First-principles data

When Y3Rh2PtSn3 [P-62m] is calculated with r2SCAN meta-GGA, the yttrium 4d density of states at the Fermi energy per eV per yttrium atom is 0.51, the rhodium 4d density of states at the Fermi energy per eV per rhodium atom is 0.49, the platinum 5d density of states at the Fermi energy per eV per platinum atom is 0.12, the tin 5s density of states at the Fermi energy per eV per tin atom is 0.014 and the tin 5p density of states at the Fermi energy per eV per tin atom is 0.47.
We ran r2SCAN meta-GGA on LaPd4Si2 [P42/mnm] and found that its lanthanum 5d density of states at the Fermi energy per eV per lanthanum atom is 0.69, its lanthanum 4f density of states at the Fermi energy per eV per lanthanum atom is 0.070, its palladium 4d density of states at the Fermi energy per eV per palladium atom is 0.34 and its silicon 3p density of states at the Fermi energy per eV per silicon atom is 0.52.
We ran r2SCAN meta-GGA on AlZnCr4C2 [P-6m2, #187] and found that its chromium 3d density of states at the Fermi energy per eV per chromium atom is 0.85, its zinc 3d density of states at the Fermi energy per eV per zinc atom is 0.010, its aluminum 3p density of states at the Fermi energy per eV per aluminum atom is 0.074 and its carbon 2p density of states at the Fermi energy per eV per carbon atom is 0.097.
We ran r2SCAN meta-GGA on HoNiAl [P-62m] and found that its holmium 5d density of states at the Fermi energy per eV per holmium atom is 0.84, its nickel 3d density of states at the Fermi energy per eV per nickel atom is 0.50 and its aluminum 3p density of states at the Fermi energy per eV per aluminum atom is 0.66.
When ZnZrGe [I4/mmm, #139] is calculated with r2SCAN meta-GGA, the zirconium 4d density of states at the Fermi energy per eV per zirconium atom is 0.63, the zinc 3d density of states at the Fermi energy per eV per zinc atom is 0.013, the germanium 4s density of states at the Fermi energy per eV per germanium atom is 0.014 and the germanium 4p density of states at the Fermi energy per eV per germanium atom is 0.29.
We ran r2SCAN meta-GGA on FeZr3Sc3Te2 [P-62m, #189] and found that its scandium 3d density of states at the Fermi energy per eV per scandium atom is 1.00, its zirconium 4d density of states at the Fermi energy per eV per zirconium atom is 1.28, its iron 3d density of states at the Fermi energy per eV per iron atom is 1.35, its tellurium 5s density of states at the Fermi energy per eV per tellurium atom is 0.005 and its tellurium 5p density of states at the Fermi energy per eV per tellurium atom is 0.079.
We ran r2SCAN meta-GGA on Ir4Ni3W2 [C2/m, #12] and found that its tungsten 5d density of states at the Fermi energy per eV per tungsten atom is 0.56, its nickel 3d density of states at the Fermi energy per eV per nickel atom is 1.11 and its iridium 5d density of states at the Fermi energy per eV per iridium atom is 0.78.
When Bi5In4 [C2/m, #12] is calculated with r2SCAN+rVV10, the indium 5s density of states at the Fermi energy per eV per indium atom is 0.094, the indium 5p density of states at the Fermi energy per eV per indium atom is 0.38, the bismuth 6s density of states at the Fermi energy per eV per bismuth atom is 0.044 and the bismuth 6p density of states at the Fermi energy per eV per bismuth atom is 0.54.
We ran r2SCAN meta-GGA on Fe2CoZnC [C2/m] and found that its iron 3d density of states at the Fermi energy per eV per iron atom is 0.49, its cobalt 3d density of states at the Fermi energy per eV per cobalt atom is 0.64, its zinc 3d density of states at the Fermi energy per eV per zinc atom is 0.009 and its carbon 2p density of states at the Fermi energy per eV per carbon atom is 0.066.
When Sn2AlLa9 [P4/mmm, #123] is calculated with r2SCAN meta-GGA, the lanthanum 5d density of states at the Fermi energy per eV per lanthanum atom is 1.30, the lanthanum 4f density of states at the Fermi energy per eV per lanthanum atom is 0.14, the aluminum 3p density of states at the Fermi energy per eV per aluminum atom is 0.40, the tin 5s density of states at the Fermi energy per eV per tin atom is 0.012 and the tin 5p density of states at the Fermi energy per eV per tin atom is 0.27.
We ran r2SCAN meta-GGA on Pt2Rb3O6 [R-3, #148] and found that its platinum 5d density of states at the Fermi energy per eV per platinum atom is 0.40 and its oxygen 2p density of states at the Fermi energy per eV per oxygen atom is 0.21.
We ran r2SCAN meta-GGA on In5Fe2Sc4 [P2/m, #10] and found that its scandium 3d density of states at the Fermi energy per eV per scandium atom is 0.70, its iron 3d density of states at the Fermi energy per eV per iron atom is 0.69, its indium 5s density of states at the Fermi energy per eV per indium atom is 0.033 and its indium 5p density of states at the Fermi energy per eV per indium atom is 0.40.
When PtIrMoTa [Pmmm, #47] is calculated with r2SCAN meta-GGA, the tantalum 5d density of states at the Fermi energy per eV per tantalum atom is 0.34, the molybdenum 4d density of states at the Fermi energy per eV per molybdenum atom is 0.77, the iridium 5d density of states at the Fermi energy per eV per iridium atom is 0.27 and the platinum 5d density of states at the Fermi energy per eV per platinum atom is 0.19.
When Al7Ag5 [Amm2, #38] is calculated with r2SCAN meta-GGA, the silver 4d density of states at the Fermi energy per eV per silver atom is 0.058 and the aluminum 3p density of states at the Fermi energy per eV per aluminum atom is 0.24.
When Mg6RhAg2 [P-3m1] is calculated with r2SCAN meta-GGA, the rhodium 4d density of states at the Fermi energy per eV per rhodium atom is 0.58 and the silver 4d density of states at the Fermi energy per eV per silver atom is 0.038.
When FeSb [Pmma, #51] is calculated with r2SCAN+rVV10, the iron 3d density of states at the Fermi energy per eV per iron atom is 0.46, the antimony 5s density of states at the Fermi energy per eV per antimony atom is 0.035 and the antimony 5p density of states at the Fermi energy per eV per antimony atom is 0.38.